DFT results

Calculations on Hf$_4$NbN$_5$ [R$\bar{3}$m] with DFT (r2SCAN) yield a unit cell volume (hexagonal axes, Z = 3) of 340.4 Å³.
Calculations on full-Heusler Ru$_2$VSi with r²SCAN+D3 yield a volume of the unit cell of 202.2 Å³, a number of formula units Z of 4 and a volume per atom of 12.64 Å³.
With DFT-PBEsol, we obtain for La$_3$SnN$_2$ [I4/mmm] a unit cell volume of 285.3 Å³ and a number of atoms in the cell of 12.
With DFT (r2SCAN), we obtain for TiRh$_8$ [I4/mmm] a volume of the unit cell (Z = 2) of 250.3 Å³ and a volume per atom of 13.91 Å³.